{"compound": "B2 CoGa", "space_group": "Pm-3m", "method": "r2SCAN", "cell volume [Å³]": 23.00, "number of formula units Z": 1}